Computed values

Compound, Symmetry, System, Functional, Remark, Result
tungsten triselenide (WSe3), "Pm-3m, #221", +0.8% (001) biaxial strain, r2SCAN meta-GGA, "doubtful: the k-mesh, or the interpolation on it, may be too coarse; without LO-TO splitting", maximum zone-center phonon frequency (no LO-TO splitting) 228 cm-1
Y3In, "I4/mmm, #139", -, r2SCAN meta-GGA, -, highest spin moment in any atom-centred sphere 0.36 Bohr magnetons